| formula | space group | functional | result |
|---|---|---|---|
| CaSnP2 | I-42d, #122 | r2SCAN | frequency of the lowest Γ-point optical mode (negative values denote imaginary frequencies) 76.65 cm-1; direction-averaged optical dielectric constant 8.213; polarization-averaged long-wavelength refractive index 2.866 |
| GeB2Se4 | I422, #97 | PET-OMat-S (machine-learned potential) | frequency of the lowest Γ-point optical mode (negative values denote imaginary frequencies) -90.57 cm-1 |